Calculated properties

When Y₆As₂P₃S (C2/m, #12) is calculated with r2SCAN, the C46 is -8.2 GPa.

When the silver rhodium sulfide AgRhS₂ (R3̄m, #166) is calculated with r2SCAN, the C11 is 139 GPa, the C12 is 56.0 GPa, the C13 is 70.9 GPa, the C33 is 253 GPa, the C44 is 8.6 GPa and the C14 is -0.7 GPa.

We ran r2SCAN on CaPd3Si2 (Imma) and found that its C44 is 51.7 GPa, its C55 is 62.8 GPa and its C66 is 53.1 GPa.

We ran r2SCAN on the Ba-Mg-Au compound Ba₃Mg₄Au₄ (Immm, #71) and found that its C11 is 66.5 GPa, its C12 is 40.9 GPa, its C13 is 28.8 GPa, its C22 is 59.1 GPa, its C23 is 23.2 GPa and its C33 is 66.9 GPa.